DFT results

HSE06 gives B on Ge's site next to Sn on Ge's site in zinc-blende SiGe (space group F-43m) (an ordered alloy) (remark: B_Ge–Sn_Ge(-1) can rearrange into a lower defect; shallow levels aren't counted) a charge state stable across the entire band gap of -1 e.
HSE06 gives the Na_Sn-F_O associate in alpha-tin monoxide (space group P4/nmm, no. 129) (remark: shallow levels aren't counted) a charge state stable across the entire band gap of 0 e.
HSE06 gives N on Ge's site next to S on Ge's site in diamond-cubic Ge (space group Fd-3m) (remark: shallow levels aren't counted) a charge state stable across the entire band gap of 1 e.